NiTiY in P4/nmm, Sb(i) / r²SCAN (remark: with one Ni atom pushed out of its site, with the framework broken) / binding energy of an extra antimony atom to the host lattice 0.22 eV